{"formula": "Cu₄LaSr(102) surface", "sg": "Pmmm, orthorhombic", "xc": "the study of adsorption in HSE06+D4 (starting from r²SCAN's structures)", "ΔE_ads(COOH) at the HSE06-D4 level [eV]": -1.74, "ΔEad(COOH) − ΔEad(HCOO) from D4-corrected HSE06 [eV]": 1.53, "ΔE_ads(HCOO) at the HSE06-D4 level [eV]": -3.27}